DFT results

At the self-consistent phonons (a learned potential corrected by r²SCAN, on DFT's structure as the potential relaxed it when warm) level, Bi1 Ga1 O3 [R3c, No. 161] (temperature: 300) shows a vibrational free energy at 300 K by SCPH in a potential corrected to r2SCAN of 22.7 meV per atom, a vibrational entropy at 300 K by SCPH in a potential corrected to r2SCAN of 115.0 J/(mol K), a temperature from which it is stable by SCPH in a potential corrected to r2SCAN of 0.0 K and an anharmonicity σ, without zero-point motion, at 300 K by SCPH in a potential corrected to r2SCAN of 0.26.